First-principles data

| compound | space group | method | result |
|---|---|---|---|
| B2 IrSc | Pm-3m | r2SCAN | cell volume V 33.14 Å³; number of formula units Z 1; volume per atom 16.57 Å³ |
| monoclinic Pt2ZnNi3 | C2/m | PET-OMat-S (machine-learned potential) | unit cell volume (Z = 2) 155.2 Å³ |
| skutterudite Fe4CeP12 | - | rev-vdW-DF2 | unit-cell volume (Z = 2) 469.9 Å³; volume per atom 13.82 Å³ |
| monoclinic Ba2S3 | P21/c | r2SCAN | volume of the conventional unit cell 615.6 Å³; number of formula units Z 4 |